First-principles data

At the r²SCAN+rVV10 level, ZrP2S7 (Fddd) shows a hole mass (along c) of 1.9 m_e, a hole mass (along a) of 2.2 m_e and a hole mass (along b) of 3.4 m_e.
At the r²SCAN+rVV10 level, hexagonal Nb2GaC(10-10)/cubic ScPdSb(110) (remark: this method failed a lab check: work of separation) shows a work of separation of 1.66 J/m².
At the HSE06 hybrid DFT level, a tungsten dopant on a hafnium site in a-La18.18Hf18.18O63.64 (remark: this method failed its lab check; a learned potential made the glass) shows a standard deviation over sites of the transition level above valence band (+2/+1) of 0.17 eV, a standard deviation over sites of the transition level above valence band (+1/0) of 0.16 eV and a standard deviation over sites of the transition level above valence band (0/-1) of 0.19 eV.
At the r2SCAN meta-GGA level, the (100) surface of Ag2Te2O7 (Imma) shows a surface ionization energy of 5.17 eV.